compound  symmetry  system  functional  remark  result
Zn5SeTe4  I-4  -  optPBE-vdW  -  strong optical absorption onset E<sub>onset</sub> at 10 μm⁻¹ 2.269 eV; reflectivity R(λ = 589 nm) 31.98 %; optical constant n at 589 nm 3.570; extinction coefficient at 589 nm 0.333; optical constant n at 193 nm 1.364; extinction coefficient at 193 nm 2.331
CuK<sub>2</sub>O<sub>4</sub>P  C2/m, no. 12  -  HSE06 hybrid DFT  -  atomic volume 16.5 Å3/atom
SrO<sub>2</sub>(001)/tetragonal BaTiO<sub>3</sub>(100) interface  -  -  r²SCAN+rVV10  -  separation work 0.739 J m⁻²; minimum interfacial distance 2.01 Å; interface dipole -0.720 eV
ordered Cs<sub>0.4</sub>Na<sub>0.6</sub>H  C2/m, no. 12  -  HSE06 hybrid DFT  -  theoretical minimum vertical gap between the valence and conduction bands 4.16 eV; bandgap calculated with spin–orbit coupling (SOC) 4.16 eV
aluminum germanide (Al<sub>6</sub>Ge<sub>5</sub>)  R-3c, no. 167  -  r2SCAN meta-GGA  -  elastic modulus c<sub>11</sub> 143 GPa; elastic modulus c<sub>12</sub> 39.0 GPa; elastic modulus c<sub>13</sub> 32.4 GPa; elastic modulus c<sub>33</sub> 174 GPa; elastic modulus c<sub>44</sub> 41.9 GPa; elastic modulus c<sub>14</sub> -0.4 GPa
FrO<sub>8</sub>RuS<sub>2</sub>  C2/m, no. 12  -  r2SCAN meta-GGA  -  magnitude of the spin contribution to the ruthenium magnetic moment in the presence of SOC 0.61 μ_B
Ca3Pd2Au  P4/mmm  -  r2SCAN meta-GGA  -  ⟨V<sub>Bader</sub>⟩(Ca) 13.6 Å3; ⟨V<sub>Bader</sub>⟩(Pd) 30.0 Å3; ⟨V<sub>Bader</sub>⟩(Au) 32.3 Å3
CuSe<sub>7</sub>SiY<sub>3</sub>  P6<sub>3</sub>, no. 173  -  r2SCAN meta-GGA  -  atomic volume 23.1 Å3/atom
a-SiO<sub>2</sub>/mostly crystalline HfO<sub>2</sub> interface with a 75/25 Ga/Nd mixed-oxide layer  -  -  r2SCAN meta-GGA  a learned potential made the glass  ΔVt -0.177 V; additional thickness 2.215 Å; relative energy per cation (crystalline oxide = 0) 0.071 eV
NO<sub>2</sub>Ti<sub>6</sub>  P-31m, no. 162  -  r2SCAN meta-GGA  -  formation energy per atom -1.79 eV/atom
calcium copper germanide (CaCu<sub>9</sub>Ge<sub>4</sub>)  I4/mcm, no. 140  -  r2SCAN meta-GGA  -  atomic volume 14.1 Å3/atom
In2TeSe2  C2/m  electrons  r²SCAN with spin–orbit coupling  The undoped crystal's own electrons and holes change the coefficient by 10 μV/K or more up to 10¹⁹ per cm³ at 900 K, and the second set's often at heavier doping and lower temperature too. Those values hang on the gap, and on giving electrons and holes the same relaxation time. r2SCAN usually makes a gap too narrow. HSE06 gives these bands a gap of 0.91 eV  peak relaxation-time-normalized power factor at 300 K 15 ×10¹⁰ W/(m K² s); peak relaxation-time-normalized power factor at 600 K 36 ×10¹⁰ W/(m K² s); peak relaxation-time-normalized power factor at 900 K 51 ×10¹⁰ W/(m K² s)
ordered Hf<sub>0.5</sub>Ti<sub>0.5</sub>Mn<sub>2</sub>  F-43m, no. 216  -  AM05  -  magnetization M 0.40 μB per atom
NaNdP<sub>2</sub>S<sub>6</sub>  P-1, no. 2  -  r2SCAN meta-GGA  -  average Na Bader charge 0.89 e; average Nd Bader charge 2.00 e; average P Bader charge 1.37 e; average S Bader charge -0.94 e
osmium vanadium sulfide (OsV<sub>2</sub>S<sub>6</sub>)  P6<sub>3</sub>/mcm, no. 193  temperature: 300  r²SCAN+rVV10  -  r2SCAN BTE lattice thermal conductivity along c at 300 K 2.10 W/(m·K)
CoSb<sub>3</sub>(110)/cubic GaN(110) interface  -  -  r²SCAN+rVV10  -  minimum interfacial distance 1.92 Å
strontium lanthanum palladium germanide (SrLaPd<sub>5</sub>Ge<sub>2</sub>)  P4/mmm, no. 123  -  r2SCAN meta-GGA  -  reflectance dip wavelength 460 nm; R at the reflectance dip 41 %
α-W(111)/Sn<sub>2</sub>S<sub>3</sub>(001) interface  -  -  r²SCAN+rVV10  -  minimum interfacial distance 2.23 Å; interface dipole -0.84 eV
strontium magnesium iodide (SrMg<sub>2</sub>I<sub>6</sub>)  C2/m, no. 12  -  r²SCAN+rVV10  -  exfoliation energy per unit area 10.3 meV/Å^2; exfoliation energy 57 meV per atom; exfoliation energy from a more stable stacking 10.9 meV/Å^2; monolayer ionization energy 6.82 eV
YAu4Ge2  Cmmm  -  r2SCAN meta-GGA  -  atomic volume 19.3 Å3/atom
barium scandium gallium oxide (Ba<sub>6</sub>Sc<sub>2</sub>Ga<sub>4</sub>O<sub>15</sub>)  P2/c, no. 13  -  r²SCAN shifted to the HSE06 gap  -  threshold energy for direct absorption of 1 per micrometer 5.21 eV; theoretical optical absorption onset relative to E<sub>g</sub> 0.07 eV; threshold energy for direct absorption of 10 per micrometer 6.18 eV; α<sub>direct</sub> at λ = 589 nm 0.00 per μm; ideal solar cell efficiency for a 0.5 μm thick absorber with direct absorption only 0.0 %
zinc-blende InAs  F-43m  Sb on In's site  r²SCAN+rVV10 with HSE06 band edges  further charges may be stable  (2+/+) double donor level above the valence band 0.42 eV; (2+/+) double donor level below the conduction band 0.01 eV
HfAu<sub>6</sub>Zn<sub>5</sub> intermetallic  P2/m, no. 10  -  r2SCAN meta-GGA  -  interband imaginary permittivity ε″ at 3 eV 10; interband imaginary permittivity ε″ at 5 eV 4.9
lithium magnesium fluoride (Li<sub>6</sub>MgF<sub>8</sub>)  Fm-3m, no. 225  -  r2SCAN meta-GGA  -  ρ 2.70 g cm⁻³; E<sub>hull</sub> (compound itself excluded from the hull) 42 meV per atom; cohesive energy 4.48 eV/atom